Simulation summary

| Crystal | Symmetry | Theory | Result |
|---|---|---|---|
| CsRbPtF6 | P-31c | DFT (r2SCAN) | F 2p orbital occupancy per atom 5.6; barycentre of the filled part of the F 2p band referenced to the valence band edge Ev -3.20 eV |
| cesium potassium cadmium fluoride (CsKCd2F6) | No. 123 | DFT (r2SCAN) | Cs 5p orbital occupancy per atom 6.0; barycentre of the filled part of the Cs 5p band referenced to the valence band edge Ev -5.54 eV; K 3p orbital occupancy per atom 6.0; barycentre of the filled part of the K 3p band referenced to the valence band edge Ev -11.03 eV; Cd 4d orbital occupancy per atom 9.9; barycentre of the filled part of the Cd 4d band referenced to the valence band edge Ev -5.24 eV |
| SrIrSbO6 | P-31c | DFT (r2SCAN) | Ir 5d orbital occupancy per atom 6.3; barycentre of the filled part of the Ir 5d band referenced to the valence band edge Ev -4.51 eV; Sb 5s orbital occupancy per atom 0.7; barycentre of the filled part of the Sb 5s band referenced to the valence band edge Ev -8.77 eV; Sb 5p orbital occupancy per atom 1.0; barycentre of the filled part of the Sb 5p band referenced to the valence band edge Ev -5.85 eV |
| LiVSi2O6 | No. 14 | r2SCAN+U | V 3d orbital occupancy per atom 3.1; barycentre of the filled part of the V 3d band referenced to the valence band edge Ev -2.15 eV; Si 3p orbital occupancy per atom 0.9; barycentre of the filled part of the Si 3p band referenced to the valence band edge Ev -6.28 eV; O 2p orbital occupancy per atom 5.2; barycentre of the filled part of the O 2p band referenced to the valence band edge Ev -4.47 eV |